## KLuNiO3 [Cmcm]
r2SCAN+U results
volume of the unit cell (24 atoms): 377.0 Å³
volume per atom: 15.71 Å³

## Ge2Ga2Te5 [P-3m1]
rVV10 results
unit cell volume: 256.9 Å³
number of atoms in the cell: 9

## orthorhombic TaVO5 [Pmc21, No. 26]
PET-MAD-S 1.6 (machine-learned potential) results
remark: doubtful: it relaxed to a cell whose proportions differ from the given one's by over 8%
unit cell volume: 218.4 Å³
number of formula units Z: 2

## orthorhombic SrTa2Si4O14 [Cmm2, No. 35]
r2SCAN results
unit cell volume: 1206 Å³
number of atoms in the cell: 84

## rhombohedral CdZnGe2O6 [R3, No. 146]
SevenNet-l3i5 (machine-learned potential) results
cell volume (hexagonal axes): 334.4 Å³
number of formula units Z: 3
volume per atom: 11.15 Å³

## V2SeS3H2 [Pm]
r2SCAN+D3(BJ) results
volume of the unit cell: 108.3 Å³
number of formula units Z: 1

## HfZnGa6 [P4/mmm]
r2SCAN results
volume of the conventional unit cell (8 atoms): 133.9 Å³

## hexagonal Ca3IrAl3Si2 [P-62m, No. 189]
r2SCAN+rVV10 results
cell volume: 176.7 Å³
number of formula units Z: 1

## rhombohedral Sc2ZnAl3 [R-3m, No. 166]
PET-OMAD-S (machine-learned potential) results
unit cell volume (hexagonal axes, 18 atoms): 311.5 Å³

## cubic RbNiCl3 [Pm-3m, No. 221]
r2SCAN+rVV10 results
conventional cell volume (Z = 1): 111.2 Å³

## monoclinic ordered FeGe0.5Si0.5 [P21, No. 4]
PBE results
volume of the unit cell (8 atoms): 96.04 Å³
volume per atom: 12.01 Å³

## monoclinic W2O5 [C2/c, No. 15]
r2SCAN+U results
cell volume: 329.0 Å³
number of formula units Z: 4

## Mg3NiS4 [R-3m]
r2SCAN results
unit cell volume (hexagonal axes, 24 atoms): 402.5 Å³

## tetragonal Pb2TiMnO6 [P4/mmm, No. 123]
PBEsol results
unit cell volume (Z = 1): 116.1 Å³

## greenockite (CdS)
AM05 results
cell volume: 99.87 Å³
number of formula units Z: 2

## trigonal Co2Sn2Ge [P-3m1, No. 164]
rMS-RPBEl results
unit cell volume (Z = 1): 80.89 Å³

## tetragonal LiNbO3 [P4mm, No. 99]
SevenNet-l3i5 (machine-learned potential) results
conventional cell volume (Z = 1): 66.12 Å³

## hexagonal WSi2
PBE results
cell volume: 122.9 Å³
number of atoms in the cell: 9

## triclinic Cu4WSe5 [P-1, No. 2]
r2SCAN+rVV10 results
conventional cell volume (80 atoms): 1682 Å³

## tetragonal Mg4HfZrPb2 [P4/mmm, No. 123]
HISS results
volume of the conventional unit cell: 173.6 Å³
number of formula units Z: 1

## Ta6GaAl [P-6m2]
MACE-MPA-0 (machine-learned potential) results
unit cell volume: 138.8 Å³
number of atoms in the cell: 8

## rhombohedral Ba3MoO6 [R-3, No. 148]
HSE06 results
conventional cell volume (hexagonal axes, 60 atoms): 1094 Å³

## orthorhombic CdHg3Te4 [Amm2, No. 38]
BEEF-vdW results
cell volume: 609.1 Å³
number of formula units Z: 2

## Ti3Al5 [Fmm2]
EAM (force field) results
remark: doubtful: it relaxed to a cell whose proportions differ from the given one's by over 8%
unit cell volume (Z = 4): 555.0 Å³

## orthorhombic Ta2WBC [Cmcm, No. 63]
r2SCAN results
unit cell volume: 247.8 Å³
number of formula units Z: 4

## ScInSb2Te6 [Imm2]
HSE06 results
remark: doubtful: it relaxed to a cell whose proportions differ from the given one's by over 8%
conventional cell volume (Z = 2): 662.0 Å³

## Li2Ca6Fe2N5 [C2/m]
r2SCAN results
cell volume: 511.5 Å³
number of formula units Z: 2
volume per atom: 17.05 Å³

## tetragonal PbMgPF [P4/nmm, No. 129]
r2SCAN+rVV10 results
unit cell volume: 155.8 Å³
number of atoms in the cell: 8
volume per atom: 19.48 Å³

## hexagonal ThS [P63/mmc, No. 194]
r2SCAN results
cell volume V (4 atoms): 95.48 Å³
volume per atom: 23.87 Å³

## tetragonal WFe2Ni [P4/mmm, No. 123]
PBEsol results
unit cell volume (4 atoms): 45.80 Å³
volume per atom: 11.45 Å³

## trigonal HfZrTiSe6 [P3m1, No. 156]
PBE results
unit cell volume (9 atoms): 194.1 Å³

## RbCu2VS4 [Ama2]
rev-vdW-DF2 results
unit cell volume: 715.2 Å³
number of formula units Z: 4